DFT results

According to r2SCAN+rVV10, FrHCl2 (No. 71) has a ΔE_f of -1.47 eV atom⁻¹.